Simulation summary

crystal, space group, functional, result
PbTlSe2, No. 63, r2SCAN+rVV10, volume of the conventional unit cell (Z = 8) 967.7 Å³; volume per atom 30.24 Å³
MoCsI4, No. 160, r2SCAN+rVV10, unit cell volume (hexagonal axes) 2316 Å³; number of atoms in the cell 54; volume per atom 42.88 Å³
RbHoSeS, R3m, r2SCAN+rVV10, "cell volume V (hexagonal axes, Z = 3) 337.0 Å³"
BaTiO3, Amm2, PET-OMat-S (machine-learned potential), unit cell volume (10 atoms) 135.8 Å³; volume per atom 13.58 Å³
Ir4Cr, No. 87, DFT-PBEsol, unit cell volume 135.1 Å³; number of atoms in the cell 10
Sc2BGe2, No. 139, revTPSS, volume of the conventional unit cell (10 atoms) 184.2 Å³
scandium sesquioxide (Sc2O3), No. 160, DFT-PBEsol, cell volume V (hexagonal axes) 181.0 Å³; number of formula units Z 3
AgZr5, No. 123, PET-OMat-S (machine-learned potential), volume of the unit cell 133.4 Å³; number of formula units Z 1; volume per atom 22.24 Å³